First-principles data

Crystal  Space group  Functional  Plasma frequency ω$_{p}$ [eV]  rms Fermi velocity ⟨v_F²⟩^(1/2) [×10⁵ m/s]  ρλ [×10⁻¹⁶ Ω m²]  ω$_{p}$,min [eV]  Plasma frequency along the direction where it is highest [eV]  Product of bulk resistivity and mean free path (ρ$_{0λ}$) along the optimal axis [×10⁻¹⁶ Ω m²]
Pd3CuAl  Cmcm  r²SCAN  5.65  7.73  12.7  5.35  5.94  12.0
Sr2CoPtO6  P-1  r2SCAN+U  1.77  1.82  31.7  1.71  1.84  28.9
Mn6FeSnN2  P4/mmm  r²SCAN  3.09  3.71  21.4  2.98  3.15  20.6
monoclinic ordered La$_{3}$BiTe$_{1.5}$S$_{0.5}$  C2/m  r2SCAN+rVV10  1.89  3.80  55.4  1.55  2.24  40.7